{"formula": "KBa2SbO", "sg": "P4/mmm", "xc": "DFT-r2SCAN", "cell volume [Å³]": 153.9, "number of atoms in the cell": 5}
{"formula": "vacancy-ordered double perovskite Cs2SnBr6", "xc": "PBEsol+D3", "unit cell volume (36 atoms) [Å³]": 1187}
{"formula": "SrRuRhP2", "sg": "I-4m2, tetragonal", "xc": "SevenNet-l3i5 (machine-learned potential)", "unit cell volume [Å³]": 186.9, "number of atoms in the cell": 10}
{"formula": "Cs2CuHgO3", "sg": "Imma, orthorhombic", "xc": "DFT-r2SCAN", "unit cell volume (28 atoms) [Å³]": 738.1}
{"formula": "Tm6Co2Ga", "sg": "Immm, orthorhombic", "xc": "DFT-PBE", "unit-cell volume [Å³]": 830.5, "number of formula units Z": 4}
{"formula": "TiTaW6", "sg": "Pmmm, orthorhombic", "xc": "DFT-PBEsol", "conventional cell volume [Å³]": 126.7, "number of formula units Z": 1}
{"formula": "LiLa2CoO6", "sg": "I4/m, tetragonal", "xc": "DFT-r2SCAN", "cell volume (Z = 2) [Å³]": 221.6}
{"formula": "UPt4Cd", "sg": "F-43m, cubic", "xc": "rVV10", "remark": "not the ground state", "cell volume V (Z = 4) [Å³]": 454.8}
{"formula": "ThO2", "sg": "Fm-3m", "xc": "vdW-DF-cx", "volume of the unit cell (12 atoms) [Å³]": 173.3, "volume per atom [Å³]": 14.44}
{"formula": "α-GaF3", "xc": "DFT-PBEsol", "unit cell volume (hexagonal axes) [Å³]": 282.5, "number of atoms in the cell": 24, "volume per atom [Å³]": 11.77}
{"formula": "PdPbCl6", "sg": "R-3m", "xc": "BEEF-vdW", "remark": "doubtful: it relaxed to a cell whose proportions differ from the given one's by over 8%", "cell volume V (hexagonal axes, Z = 3) [Å³]": 732.3}
{"formula": "RbO3Br", "sg": "R3m, rhombohedral", "xc": "MACE-MPA-0 (machine-learned potential)", "remark": "doubtful: it relaxed to a cell whose proportions differ from the given one's by over 8%", "conventional cell volume (hexagonal axes) [Å³]": 307.0, "number of atoms in the cell": 15, "volume per atom [Å³]": 20.47}
{"formula": "VFe5Al2", "sg": "R-3m, rhombohedral", "xc": "MACE-MPA-0 (machine-learned potential)", "conventional cell volume (hexagonal axes) [Å³]": 285.6, "number of formula units Z": 3}
{"formula": "CuS", "sg": "P63mc, hexagonal", "xc": "DFT-PBEsol", "unit cell volume [Å³]": 269.3, "number of atoms in the cell": 16, "volume per atom [Å³]": 16.83}
{"formula": "Na4SiGeO6", "sg": "Cm, monoclinic", "xc": "DFT-PBE", "cell volume [Å³]": 334.7, "number of formula units Z": 2}
{"formula": "Cd3HgSSe3", "sg": "Pm, monoclinic", "xc": "DFT-PBEsol", "conventional cell volume [Å³]": 219.3, "number of formula units Z": 1}